Within r2SCAN+D3(BJ), SnTiS2Se2 (P-3m1) is found to have a volumetric mass density of 4.753 g cm⁻³, a mean NN distance of 2.543 angstrom, a cell parameter a of 3.622 angstrom, a unit cell dimension c of 23.91 angstrom and a ⟨dNN⟩ (Sn site, 6-fold coordination) of 2.608 angstrom.

NZP-type RbHf2P3O12 was studied in r2SCAN, where its average phonon frequency of the Rb atoms equals 73 1/cm, its average phonon frequency of the Hf atoms equals 165 1/cm, its average phonon frequency of the P atoms equals 662 1/cm and its average phonon frequency of the O atoms equals 505 1/cm.

a bilayer with PtSSe on top of MoSi2N4 was studied in HSE06 with r2SCAN's spin-orbit shift, where its calculated band gap Eg of the bottom layer equals 2.40 eV and its calculated band gap Eg of the top layer equals 2.11 eV.

Al3AuY2 (Cm) was studied in r2SCAN, where its magnetization equals 0.048 T and its DOS spin polarization at EF equals 36 %.

Within r2SCAN, In2Ag4La3 (C2/m) is found to have an incompressibility of 59 GPa.

Within r2SCAN+rVV10, amorphous 68.2ZrO2·17.6La2O3·14.1SiO2 (remark: a learned potential made the glass) is found to have a Cahill-Pohl minimum thermal conductivity at 300 K of 0.95 W/(m·K), a Cahill–Pohl κ_min(T → ∞) of 1.1 W/(m·K), a speed of sound (longitudinal) of 5.47 km/s and a transverse sound velocity of 2.81 km/s.

Within LDA, GaFeCo2 (Fm-3m) is found to have a magnetic moment per atom of 1.22 μB/atom. As measured, it has a saturation moment per atom of 1.29 μB.

Sc4Fe7Ge6 (Im-3m) was studied in r2SCAN, where its plasma energy equals 2.45 eV, its vF,rms equals 2.38 ×10⁵ m/s, its ρλ equals 22.2 ×10⁻¹⁶ Ω m² and its current spin polarization equals 31 %.

Within r2SCAN+rVV10, AlIrMnTa (F-43m) is found to have a calculated band gap of 0.26 eV.

C2/m NbTe2(20-1) on Cmc21 Ge2ON2(110) was studied in r2SCAN+rVV10 with HSE06 band edges (remark: this method failed a lab check: a barrier's change between two metals on one substrate), where its n-type Schottky barrier equals 2.40 eV and its p-type Schottky barrier equals 2.06 eV.

Within r2SCAN+rVV10, Rb3BiNp2Te6 (C2/m) is found to have an electron effective mass me* along the b direction of 5.1 m₀, an electron effective mass at 8° from the a axis of 6.0 m₀ and a me* at 8° from the ab-plane normal of 18 m₀.

V2CrO6 (P4_2/mnm) was studied in r2SCAN+U, where its λ at the reflectance dip equals 520 nm and its dip reflectance equals 20 %.

Within r2SCAN, Sn4NiPd (P4/mmm) (at 4 GPa) is found to have a V/N of 20.6 Å^3/atom.

Within HSE06, ordered Hg0.5Zn0.5Se (I-42d) is found to have a calculated min. direct gap of 1.00 eV.

Nitrogen replacing oxygen in Cu2SrO4 (I4_1/a) (in equilibrium with the phases into which the crystal would decompose) was studied in r2SCAN with HSE06 band edges, where its midgap formation energy equals 3.83 eV.

Within r2SCAN, PtFe8Ti3 (P3m1) is found to have a logarithmic derivative of the magnetic moment with respect to volume of 1.10 and a bulk modulus of elasticity of 154 GPa.